Crystal	Space group	Case	Method	Remark	Result
Ag2TeSe2S	Cc	n-type carriers	HSE06+SOC	-	thermoelectric power (TEP) at 600 K with doping of 1e+18 per cubic centimetre -617 μV K⁻¹; thermoelectric power (TEP) at 600 K with doping of 1e+19 per cubic centimetre -421 μV K⁻¹; thermoelectric power (TEP) at 600 K with doping of 1e+20 per cubic centimetre -236 μV K⁻¹; thermoelectric power (TEP) at 600 K with doping of 1e+21 per cubic centimetre -90 μV K⁻¹
Sr2Ca2As2O	I4/mmm	positive charge carriers (holes)	HSE06+SOC	-	thermoelectric power (TEP) at 600 K with doping of 1e+18 per cubic centimetre 585 μV K⁻¹; thermoelectric power (TEP) at 600 K with doping of 1e+19 per cubic centimetre 388 μV K⁻¹; thermoelectric power (TEP) at 600 K with doping of 1e+20 per cubic centimetre 201 μV K⁻¹; thermoelectric power (TEP) at 600 K with doping of 1e+21 per cubic centimetre 72 μV K⁻¹
LiSmCu2P2 (lithium samarium copper phosphide)	P-3m1	positive charge carriers (holes)	HSE	-	thermoelectric power (TEP) at 600 K with doping of 1e+18 per cubic centimetre -14 μV K⁻¹; thermoelectric power (TEP) at 600 K with doping of 1e+19 per cubic centimetre -13 μV K⁻¹; thermoelectric power (TEP) at 600 K with doping of 1e+20 per cubic centimetre -8 μV K⁻¹; thermoelectric power (TEP) at 600 K with doping of 1e+21 per cubic centimetre 42 μV K⁻¹
GaAlP2 (gallium aluminum phosphide)	I-42d	positive charge carriers (holes)	r²SCAN+SOC	-	thermoelectric power (TEP) at 600 K with doping of 1e+18 per cubic centimetre 655 μV K⁻¹; thermoelectric power (TEP) at 600 K with doping of 1e+19 per cubic centimetre 457 μV K⁻¹; thermoelectric power (TEP) at 600 K with doping of 1e+20 per cubic centimetre 264 μV K⁻¹; thermoelectric power (TEP) at 600 K with doping of 1e+21 per cubic centimetre 98 μV K⁻¹
BaSr3Ge2	Pmc21	holes	HSE06+SOC	-	thermoelectric power (TEP) at 600 K with doping of 1e+18 per cubic centimetre 495 μV K⁻¹; thermoelectric power (TEP) at 600 K with doping of 1e+19 per cubic centimetre 344 μV K⁻¹; thermoelectric power (TEP) at 600 K with doping of 1e+20 per cubic centimetre 173 μV K⁻¹
elpasolite Cs2NaErF6	-	n-type carriers	r²SCAN+SOC	-	thermoelectric power (TEP) at 600 K with doping of 1e+18 per cubic centimetre -482 μV K⁻¹; thermoelectric power (TEP) at 600 K with doping of 1e+19 per cubic centimetre -287 μV K⁻¹; thermoelectric power (TEP) at 600 K with doping of 1e+20 per cubic centimetre -116 μV K⁻¹
SrBiF7 (strontium bismuth fluoride)	P21/m	positive charge carriers (holes)	HSE06+SOC	The holes are so heavy that they may hop rather than move in bands, which the calculation assumes	thermoelectric power (TEP) at 600 K with doping of 1e+18 per cubic centimetre 823 μV K⁻¹; thermoelectric power (TEP) at 600 K with doping of 1e+19 per cubic centimetre 625 μV K⁻¹; thermoelectric power (TEP) at 600 K with doping of 1e+20 per cubic centimetre 427 μV K⁻¹; thermoelectric power (TEP) at 600 K with doping of 1e+21 per cubic centimetre 236 μV K⁻¹
C16H16CdN6O8	P-1	positive charge carriers (holes)	r²SCAN+SOC	The holes are so heavy that they may hop rather than move in bands, which the calculation assumes	thermoelectric power (TEP) at 600 K with doping of 1e+18 per cubic centimetre 814 μV K⁻¹; thermoelectric power (TEP) at 600 K with doping of 1e+19 per cubic centimetre 616 μV K⁻¹; thermoelectric power (TEP) at 600 K with doping of 1e+20 per cubic centimetre 419 μV K⁻¹; thermoelectric power (TEP) at 600 K with doping of 1e+21 per cubic centimetre 231 μV K⁻¹
RbAuI3 (rubidium gold iodide)	C2/m	n-type carriers	r²SCAN+SOC	The undoped crystal's own electrons and holes change the coefficient by 10 μV/K or more up to 10¹⁸ per cm³ at 600 K and up to 10¹⁹ at 900 K, and the second set's often at heavier doping and lower temperature too. Those values hang on the gap, and on giving electrons and holes the same relaxation time. r2SCAN usually makes a gap too narrow. HSE06 gives these bands a gap of 0.79 eV	thermoelectric power (TEP) at 600 K with doping of 1e+18 per cubic centimetre -391 μV K⁻¹; thermoelectric power (TEP) at 600 K with doping of 1e+19 per cubic centimetre -328 μV K⁻¹; thermoelectric power (TEP) at 600 K with doping of 1e+20 per cubic centimetre -139 μV K⁻¹; thermoelectric power (TEP) at 600 K with doping of 1e+21 per cubic centimetre -40 μV K⁻¹
K2B2S7	C2/c	n-type carriers	HSE06+SOC	-	thermoelectric power (TEP) at 600 K with doping of 1e+18 per cubic centimetre -692 μV K⁻¹; thermoelectric power (TEP) at 600 K with doping of 1e+19 per cubic centimetre -494 μV K⁻¹; thermoelectric power (TEP) at 600 K with doping of 1e+20 per cubic centimetre -296 μV K⁻¹; thermoelectric power (TEP) at 600 K with doping of 1e+21 per cubic centimetre -104 μV K⁻¹
Ba2HfO4 (barium hafnium oxide)	Pbam	n-type carriers	HSE06+SOC	-	thermoelectric power (TEP) at 600 K with doping of 1e+18 per cubic centimetre -527 μV K⁻¹; thermoelectric power (TEP) at 600 K with doping of 1e+19 per cubic centimetre -330 μV K⁻¹; thermoelectric power (TEP) at 600 K with doping of 1e+20 per cubic centimetre -149 μV K⁻¹; thermoelectric power (TEP) at 600 K with doping of 1e+21 per cubic centimetre -46 μV K⁻¹
Hf(SO4)2	Pnma	holes	r²SCAN+SOC	The holes are so heavy that they may hop rather than move in bands, which the calculation assumes	thermoelectric power (TEP) at 600 K with doping of 1e+18 per cubic centimetre 836 μV K⁻¹; thermoelectric power (TEP) at 600 K with doping of 1e+19 per cubic centimetre 638 μV K⁻¹; thermoelectric power (TEP) at 600 K with doping of 1e+20 per cubic centimetre 439 μV K⁻¹; thermoelectric power (TEP) at 600 K with doping of 1e+21 per cubic centimetre 243 μV K⁻¹